First-principles data

Calculations on Mg2SbN3 [C2/c] with r²SCAN yield a net magnetic moment of 0.00 μB per formula unit. With r²SCAN+U, we obtain for Cs2Ni(SO4)2·6H2O [P21/c] a net magnetic moment of 2.00 μB per formula unit. Calculations on TlF [P4/nmm] with r²SCAN+rVV10 yield a net magnetic moment of 0.00 μB per formula unit. With PBE, we obtain for Fe2 Lu1 Si6 V4 [Immm] a net magnetic moment of 0.00 μB per formula unit. Calculations on Cd1 Pb1 S2 [R-3m] with r²SCAN yield a net magnetic moment of 0.00 μB per formula unit. With r²SCAN, we obtain for Ba1 In4 Li1 [Pmma] a net magnetic moment of 0.00 μB per formula unit. Calculations on Nd6Mg23Si [Fm-3m] with r²SCAN (remark: 4f moments left out) yield a net magnetic moment of 0.00 μB per formula unit. With r²SCAN, we obtain for C6 Nb7 [R-3] a net magnetic moment of 0.00 μB per formula unit. Calculations on PaO(BO3) [Amm2] with r²SCAN+rVV10 yield a net magnetic moment of 0.00 μB per formula unit. Calculations on Sr2Ir5Zn12 [R-3m] with r²SCAN yield a net magnetic moment of 0.71 μB per formula unit. With r²SCAN, we obtain for alpha-PbO2 [Pbcn] a net magnetic moment of 0.00 μB per formula unit. Calculations on Fe4 Os1 [Fmmm] with OFR2 (remark: the magnetic order is undecided) yield a net magnetic moment of 0.00 μB per formula unit.